Y3Mg3CuAgAl (P-6) / r2SCAN / electric field gradient Vzz at Y 3.81 ×10²¹ V/m² / asymmetry parameter of the electric field gradient at Y 0.57 / electric field gradient Vzz at Mg -0.17 ×10²¹ V/m² / asymmetry parameter of the electric field gradient at Mg 0.20 / Mg quadrupolar coupling constant CQ (absolute value) 0.806 MHz / frequency of the uppermost Mg NQR line 0.240 MHz
Fe₅GaP (#123) / r2SCAN / electric field gradient Vzz at Ga 0.21 ×10²¹ V/m² / asymmetry parameter of the electric field gradient at Ga 0.00 / Ga quadrupolar coupling constant CQ (absolute value) 0.879 MHz / frequency of the uppermost Ga NQR line 0.440 MHz / electric field gradient Vzz at P 2.94 ×10²¹ V/m² / asymmetry parameter of the electric field gradient at P 0.00
Pd₁₂InSb₃ (#123) / r2SCAN / electric field gradient Vzz at In 0.88 ×10²¹ V/m² / asymmetry parameter of the electric field gradient at In 0.00 / In quadrupolar coupling constant CQ (absolute value) 16.5 MHz / frequency of the uppermost In NQR line 2.74 MHz
La₇Y (#225) / r2SCAN / electric field gradient Vzz at Y 0.00 ×10²¹ V/m²
Y₃ONSe₂ (#12) / r2SCAN / electric field gradient Vzz at O -1.72 ×10²¹ V/m² / asymmetry parameter of the electric field gradient at O 0.78 / O quadrupolar coupling constant CQ (absolute value) 1.07 MHz / frequency of the uppermost O NQR line 0.293 MHz / electric field gradient Vzz at N -1.77 ×10²¹ V/m² / asymmetry parameter of the electric field gradient at N 0.19
TiTa₂V₂B₆ (#65) / r2SCAN / electric field gradient Vzz at Ti 1.47 ×10²¹ V/m² / asymmetry parameter of the electric field gradient at Ti 0.59 / Ti quadrupolar coupling constant CQ (absolute value) 8.75 MHz / frequency of the uppermost Ti NQR line 1.81 MHz / electric field gradient Vzz at Ta 6.07 ×10²¹ V/m² / asymmetry parameter of the electric field gradient at Ta 0.01
Cs₂KThAt₆ (#123) / r2SCAN+rVV10 / electric field gradient Vzz at Cs 0.13 ×10²¹ V/m² / asymmetry parameter of the electric field gradient at Cs 0.25 / Cs quadrupolar coupling constant CQ (absolute value) 0.011 MHz / frequency of the uppermost Cs NQR line 0.002 MHz
CaCoIrAs₂ (#119) / r2SCAN / electric field gradient Vzz at As 9.84 ×10²¹ V/m² / asymmetry parameter of the electric field gradient at As 0.03 / As quadrupolar coupling constant CQ (absolute value) 74.0 MHz / frequency of the uppermost As NQR line 37.0 MHz